DFT results

intermetallic TiIrCdAl in F-43m, no. 216 / DFT-r2SCAN / volume of the conventional unit cell (16 atoms) 251.3 Å³ / volume per atom 15.70 Å³
TiWTe8 (titanium tungsten telluride) in P422, no. 89 / PET-MAD-S 1.6 (machine-learned potential) / conventional cell volume 298.9 Å³ / number of atoms in the cell 10
intermetallic Ra2PdPt in P-3m1, no. 164 / DFT-r2SCAN / unit cell volume 131.1 Å³ / number of formula units Z 1
Li6SrLa4V8O24 in P2, no. 3 / DFT-r2SCAN / cell volume 466.1 Å³ / number of atoms in the cell 43
Na2MnSnS4 in P2/m / r2SCAN+rVV10 / unit cell volume 159.3 Å³ / number of atoms in the cell 8
ordered Si0.5Ge0.5 in P-6m2, no. 187 / PET-MAD-S 1.6 (machine-learned potential) / volume of the conventional unit cell (8 atoms) 171.7 Å³
intermetallic Ti5Bi in Cmmm, no. 65 / DFT-r2SCAN / unit cell volume 222.7 Å³ / number of atoms in the cell 12
Y2SSe2 in C2/m, no. 12 / DFT (LDA) / volume of the conventional unit cell 514.5 Å³ / number of atoms in the cell 20
intermetallic Zr8Cu2FeNi in P422, no. 89 / DFT-PBEsol / volume of the unit cell 216.0 Å³ / number of atoms in the cell 12
BiSbF7 in P1 / DFT-HSE06 / volume of the conventional unit cell (18 atoms) 348.3 Å³ / volume per atom 19.35 Å³
intermetallic Ti6ZnAl3 in P21/m, no. 11 / DFT-r2SCAN / volume of the unit cell 325.8 Å³ / number of formula units Z 2
AsS2 in R-3m, no. 166 / r2SCAN+D3(BJ) / cell volume V (hexagonal axes, Z = 6) 363.0 Å³ / volume per atom 20.17 Å³
Ga5N2Sb3 in R3m / DFT-r2SCAN / cell volume V (hexagonal axes) 644.4 Å³ / number of formula units Z 3
intermetallic Ni3PtAl8 in Pm-3m, no. 221 / DFT-HSE06 / unit cell volume 186.1 Å³ / number of atoms in the cell 12
MgZn4Se2Te3 in I-4m2 / RPBE / volume of the unit cell 593.5 Å³ / number of formula units Z 2
HfTi2N (hafnium titanium nitride) in Cmmm, no. 65 / MACE-MPA-0 (machine-learned potential) / unit-cell volume 119.9 Å³ / number of formula units Z 2 / volume per atom 14.98 Å³
intermetallic Be5Co in F-43m, no. 216 / DFT-PBEsol / cell volume V 189.7 Å³ / number of formula units Z 4 / volume per atom 7.904 Å³
PbSc2O4 (lead scandium oxide) in Pnma, no. 62 / DFT-r2SCAN / unit cell volume 357.8 Å³ / number of atoms in the cell 28 / volume per atom 12.78 Å³
CrNiB3 (chromium nickel boride) in Cmcm, no. 63 / DFT-r2SCAN / cell volume (20 atoms) 156.4 Å³
intermetallic Ni2Cu3Al5 in Cm, no. 8 / DFT-r2SCAN / unit cell volume (Z = 2) 264.1 Å³
Ca3Cu2Zn2P4 (calcium copper zinc phosphide) in P-3m1, no. 164 / DFT-HSE06 / unit-cell volume (11 atoms) 208.2 Å³
CaCd2GaAl in C2 / BEEF-vdW / volume of the conventional unit cell 234.8 Å³ / number of formula units Z 2
ZrTi2O (zirconium titanium oxide) in Cmmm, no. 65 / DFT-r2SCAN / volume of the conventional unit cell 118.4 Å³ / number of atoms in the cell 8 / volume per atom 14.80 Å³
MgCrV(PO4)2(OH)2 in P-1, no. 2 / r2SCAN+U / volume of the unit cell (17 atoms) 175.1 Å³ / volume per atom 10.30 Å³